DFT results

Compound  Symmetry  Functional  Remark  Lattice thermal conductivity κL along c at room temperature [W/mK]
Ge5HfN8  #166  GGA-PBEsol  doubtful: two programs disagree under PBEsol  11.02
Mg2BeCdS4  #160  GGA-PBEsol  doubtful  2.281